Calculated properties

Within r2SCAN+rVV10, amorphous C-H (19 at.% H, balance C, density 2.819 g/cm³) (remark: a learned potential made the glass; the glass is under strong stress; this method failed its lab check; its conductivities tend to be low) is found to have a Allen-Feldman thermal conductivity (600 K) of 3.06 W/(m K). amorphous Al0.78Y0.22O1.5 was studied in r2SCAN+rVV10 (remark: a learned potential made the glass; this method failed its lab check; its conductivities tend to be low), where its Allen-Feldman thermal conductivity (100 K) equals 0.482 W/(m K), its Allen-Feldman thermal conductivity (150 K) equals 0.731 W/(m K), its Allen-Feldman thermal conductivity (200 K) equals 0.919 W/(m K), its Allen-Feldman thermal conductivity (250 K) equals 1.06 W/(m K), its Allen-Feldman thermal conductivity (400 K) equals 1.29 W/(m K) and its Allen-Feldman thermal conductivity (500 K) equals 1.37 W/(m K). Within r2SCAN+rVV10, amorphous Ta0.45Te0.55O2.225 (remark: a learned potential made the glass; this method failed its lab check; its conductivities tend to be low) is found to have a Allen-Feldman thermal conductivity (100 K) of 0.300 W/(m K), a Allen-Feldman thermal conductivity (150 K) of 0.395 W/(m K), a Allen-Feldman thermal conductivity (200 K) of 0.462 W/(m K), a Allen-Feldman thermal conductivity (250 K) of 0.510 W/(m K), a Allen-Feldman thermal conductivity (400 K) of 0.592 W/(m K) and a Allen-Feldman thermal conductivity (500 K) of 0.619 W/(m K). amorphous Si0.58B0.42O1.79 was studied in r2SCAN+rVV10 (remark: a learned potential made the glass; the cells have voids; this method failed its lab check; its conductivities tend to be low), where its Allen-Feldman thermal conductivity (100 K) equals 0.377 W/(m K), its Allen-Feldman thermal conductivity (150 K) equals 0.516 W/(m K), its Allen-Feldman thermal conductivity (200 K) equals 0.618 W/(m K), its Allen-Feldman thermal conductivity (250 K) equals 0.694 W/(m K), its Allen-Feldman thermal conductivity (400 K) equals 0.841 W/(m K) and its Allen-Feldman thermal conductivity (500 K) equals 0.900 W/(m K). Within r2SCAN+rVV10, amorphous Ge0.14Te0.5Se0.36 (remark: a learned potential made the glass; the alloy has partly unmixed; this method failed its lab check; its conductivities tend to be low) is found to have a Allen-Feldman thermal conductivity (600 K) of 0.130 W/(m K). Within r2SCAN+rVV10, amorphous Si71P18Y11 oxide (remark: a learned potential made the glass; this method failed its lab check; its conductivities tend to be low) is found to have a Allen-Feldman thermal conductivity (600 K) of 0.917 W/(m K). Within r2SCAN+rVV10, amorphous In0.64Sn0.29Ga0.07O1.65 (remark: a learned potential made the glass; this method failed its lab check; its conductivities tend to be low) is found to have a Allen-Feldman thermal conductivity (100 K) of 0.436 W/(m K), a Allen-Feldman thermal conductivity (150 K) of 0.574 W/(m K), a Allen-Feldman thermal conductivity (200 K) of 0.670 W/(m K), a Allen-Feldman thermal conductivity (250 K) of 0.736 W/(m K), a Allen-Feldman thermal conductivity (400 K) of 0.837 W/(m K) and a Allen-Feldman thermal conductivity (500 K) of 0.866 W/(m K). amorphous Si0.1As0.05Te0.5S0.35 was studied in r2SCAN+rVV10 (remark: a learned potential made the glass; the alloy has partly unmixed; this method failed its lab check; its conductivities tend to be low), where its Allen-Feldman thermal conductivity (600 K) equals 0.139 W/(m K). Within r2SCAN+rVV10, amorphous Si58Al42 oxynitride with 47% N (remark: a learned potential made the glass; this method failed its lab check; its conductivities tend to be low) is found to have a Allen-Feldman thermal conductivity (600 K) of 1.65 W/(m K). amorphous SiAlOxNy (Si:Al = 70:30, O:N = 85:15) was studied in r2SCAN+rVV10 (remark: a learned potential made the glass; this method failed its lab check; its conductivities tend to be low), where its Allen-Feldman thermal conductivity (100 K) equals 0.457 W/(m K), its Allen-Feldman thermal conductivity (150 K) equals 0.675 W/(m K), its Allen-Feldman thermal conductivity (200 K) equals 0.834 W/(m K), its Allen-Feldman thermal conductivity (250 K) equals 0.951 W/(m K), its Allen-Feldman thermal conductivity (400 K) equals 1.16 W/(m K) and its Allen-Feldman thermal conductivity (500 K) equals 1.23 W/(m K). Within r2SCAN+rVV10, amorphous Ge27Sb25S24Se24 (remark: a learned potential made the glass; this method failed its lab check; its conductivities tend to be low) is found to have a Allen-Feldman thermal conductivity (100 K) of 0.150 W/(m K), a Allen-Feldman thermal conductivity (150 K) of 0.160 W/(m K), a Allen-Feldman thermal conductivity (200 K) of 0.164 W/(m K), a Allen-Feldman thermal conductivity (250 K) of 0.167 W/(m K), a Allen-Feldman thermal conductivity (400 K) of 0.170 W/(m K) and a Allen-Feldman thermal conductivity (500 K) of 0.170 W/(m K). amorphous SiMgLaOxNy (Si:Mg:La = 74:18:8, O:N = 73:27) was studied in r2SCAN+rVV10 (remark: a learned potential made the glass; this method failed its lab check; its conductivities tend to be low), where its Allen-Feldman thermal conductivity (600 K) equals 1.17 W/(m K). amorphous Al0.8Ge0.2O1.6 was studied in r2SCAN+rVV10 (remark: a learned potential made the glass; this method failed its lab check; its conductivities tend to be low), where its Allen-Feldman thermal conductivity (100 K) equals 0.502 W/(m K), its Allen-Feldman thermal conductivity (150 K) equals 0.780 W/(m K), its Allen-Feldman thermal conductivity (200 K) equals 0.993 W/(m K), its Allen-Feldman thermal conductivity (250 K) equals 1.15 W/(m K), its Allen-Feldman thermal conductivity (400 K) equals 1.42 W/(m K) and its Allen-Feldman thermal conductivity (500 K) equals 1.50 W/(m K). Within r2SCAN+rVV10, amorphous Si0.64Al0.25P0.11O1.93 (remark: a learned potential made the glass; this method failed its lab check; its conductivities tend to be low) is found to have a Allen-Feldman thermal conductivity (100 K) of 0.454 W/(m K), a Allen-Feldman thermal conductivity (150 K) of 0.630 W/(m K), a Allen-Feldman thermal conductivity (200 K) of 0.752 W/(m K), a Allen-Feldman thermal conductivity (250 K) of 0.841 W/(m K), a Allen-Feldman thermal conductivity (400 K) of 1.00 W/(m K) and a Allen-Feldman thermal conductivity (500 K) of 1.06 W/(m K). amorphous C-H-B (40 at.% H and 11 at.% B, balance C, density 1.410 g/cm³) was studied in r2SCAN+rVV10 (remark: a learned potential made the glass; this method failed its lab check; its conductivities tend to be low), where its Allen-Feldman thermal conductivity (100 K) equals 0.286 W/(m K), its Allen-Feldman thermal conductivity (150 K) equals 0.416 W/(m K), its Allen-Feldman thermal conductivity (200 K) equals 0.527 W/(m K), its Allen-Feldman thermal conductivity (250 K) equals 0.619 W/(m K), its Allen-Feldman thermal conductivity (400 K) equals 0.810 W/(m K) and its Allen-Feldman thermal conductivity (500 K) equals 0.887 W/(m K). Within r2SCAN+rVV10, amorphous Sn29Al25In24Ga22 oxide (remark: a learned potential made the glass; this method failed its lab check; its conductivities tend to be low) is found to have a Allen-Feldman thermal conductivity (100 K) of 0.426 W/(m K), a Allen-Feldman thermal conductivity (150 K) of 0.586 W/(m K), a Allen-Feldman thermal conductivity (200 K) of 0.701 W/(m K), a Allen-Feldman thermal conductivity (250 K) of 0.783 W/(m K), a Allen-Feldman thermal conductivity (400 K) of 0.914 W/(m K) and a Allen-Feldman thermal conductivity (500 K) of 0.954 W/(m K).